Computed values

When orthorhombic Cd3Pb3Y2 (Pmmm, no. 47) is calculated with r2SCAN, the field gradient Vzz (Y) is 1.58 ×10²¹ V/m² and the field gradient's asymmetry (Y) is 0.19.
When hexagonal Ca3MoN3 (P6_3/m, no. 176) is calculated with r2SCAN, the field gradient Vzz (Ca) is 3.40 ×10²¹ V/m², the field gradient's asymmetry (Ca) is 0.28, the quadrupole coupling size (Ca) is 3.35 MHz, the highest NQR line (Ca) is 0.713 MHz, the field gradient Vzz (Mo) is 28.2 ×10²¹ V/m² and the field gradient's asymmetry (Mo) is 0.00.
We ran r2SCAN on orthorhombic AlGeMg (Pnma, no. 62) and found that its field gradient Vzz (Mg) is -0.57 ×10²¹ V/m², its field gradient's asymmetry (Mg) is 0.55, its quadrupole coupling size (Mg) is 2.72 MHz, its highest NQR line (Mg) is 0.775 MHz, its field gradient Vzz (Al) is 0.49 ×10²¹ V/m² and its field gradient's asymmetry (Al) is 0.04.
When triclinic (NH4)2Cu2P6O18·8H2O (P-1, no. 2) is calculated with r2SCAN+U+rVV10, the field gradient Vzz (N) is 0.54 ×10²¹ V/m², the field gradient's asymmetry (N) is 0.86, the quadrupole coupling size (N) is 0.267 MHz and the highest NQR line (N) is 0.258 MHz.
We ran r2SCAN on tetragonal Hg5Mn2 (P4/mbm, no. 127) and found that its field gradient Vzz (Mn) is -2.17 ×10²¹ V/m², its field gradient's asymmetry (Mn) is 0.36, its quadrupole coupling size (Mn) is 17.3 MHz and its highest NQR line (Mn) is 5.06 MHz.
When orthorhombic SrY5Zn6 (Cmmm, no. 65) is calculated with r2SCAN, the field gradient Vzz (Sr) is 0.89 ×10²¹ V/m², the field gradient's asymmetry (Sr) is 0.74, the quadrupole coupling size (Sr) is 6.59 MHz and the highest NQR line (Sr) is 1.05 MHz.
When TlCaSbI6 (P312) is calculated with r2SCAN+rVV10, the field gradient Vzz (Sb) is -0.171 ×10²¹ V/m², the field gradient's asymmetry (Sb) is 0.00, the quadrupole coupling size (Sb) is 2.25 MHz, the highest NQR line (Sb) is 0.675 MHz, the field gradient Vzz (I) is 37.2 ×10²¹ V/m² and the field gradient's asymmetry (I) is 0.54.
We ran r2SCAN on orthorhombic AgLiS (Fddd, no. 70) and found that its field gradient Vzz (Li) is 0.073 ×10²¹ V/m², its field gradient's asymmetry (Li) is 0.81, its quadrupole coupling size (Li) is 0.071 MHz, its highest NQR line (Li) is 0.039 MHz, its field gradient Vzz (Ag) is -20.7 ×10²¹ V/m² and its field gradient's asymmetry (Ag) is 0.25.
When Y3Rh2Sn7 (Cmmm) is calculated with r2SCAN, the field gradient Vzz (Rh) is -0.79 ×10²¹ V/m² and the field gradient's asymmetry (Rh) is 0.74.
When tetragonal Pt6TaV (P4/mmm, no. 123) is calculated with r2SCAN, the field gradient Vzz (Ta) is -1.86 ×10²¹ V/m², the field gradient's asymmetry (Ta) is 0.00, the quadrupole coupling size (Ta) is 143 MHz, the highest NQR line (Ta) is 30.5 MHz, the field gradient Vzz (V) is 1.74 ×10²¹ V/m² and the field gradient's asymmetry (V) is 0.00.
When monoclinic LuCl3 (lutetium(III) chloride) (C2/m, no. 12) is calculated with r2SCAN+rVV10, the field gradient Vzz (Lu) is 2.51 ×10²¹ V/m², the field gradient's asymmetry (Lu) is 0.21, the quadrupole coupling size (Lu) is 212 MHz and the highest NQR line (Lu) is 45.2 MHz.
We ran r2SCAN+U+rVV10 on tetragonal Br5CsK2Mn (I4/mcm, no. 140) and found that its field gradient Vzz (Cs) is -3.89 ×10²¹ V/m², its field gradient's asymmetry (Cs) is 0.00, its quadrupole coupling size (Cs) is 0.323 MHz, its highest NQR line (Cs) is 0.069 MHz, its field gradient Vzz (K) is -1.31 ×10²¹ V/m² and its field gradient's asymmetry (K) is 0.09.
When monoclinic O6PScZn2 (C2/c, no. 15) is calculated with r2SCAN, the field gradient Vzz (Zn) is -7.67 ×10²¹ V/m², the field gradient's asymmetry (Zn) is 0.70, the quadrupole coupling size (Zn) is 22.6 MHz, the highest NQR line (Zn) is 6.29 MHz, the field gradient Vzz (Sc) is 5.47 ×10²¹ V/m² and the field gradient's asymmetry (Sc) is 0.31.
We ran r2SCAN on tetragonal CuO (copper(II) oxide) (P4_2/mmc, no. 131) and found that its field gradient Vzz (Cu) is 1.25 ×10²¹ V/m², its field gradient's asymmetry (Cu) is 0.63, its quadrupole coupling size (Cu) is 6.63 MHz, its highest NQR line (Cu) is 3.53 MHz, its field gradient Vzz (O) is -0.60 ×10²¹ V/m² and its field gradient's asymmetry (O) is 0.84.
When monoclinic Rh2SbY (P2_1/m, no. 11) is calculated with r2SCAN, the field gradient Vzz (Y) is -3.22 ×10²¹ V/m², the field gradient's asymmetry (Y) is 0.47, the field gradient Vzz (Sb) is 9.34 ×10²¹ V/m², the field gradient's asymmetry (Sb) is 0.02, the quadrupole coupling size (Sb) is 123 MHz and the highest NQR line (Sb) is 36.8 MHz.
When K2ThBr4Cl2 (C2/m) is calculated with r2SCAN+rVV10, the field gradient Vzz (K) is -1.11 ×10²¹ V/m², the field gradient's asymmetry (K) is 0.19, the quadrupole coupling size (K) is 1.62 MHz, the highest NQR line (K) is 0.814 MHz, the field gradient Vzz (Th) is -13.0 ×10²¹ V/m² and the field gradient's asymmetry (Th) is 0.59.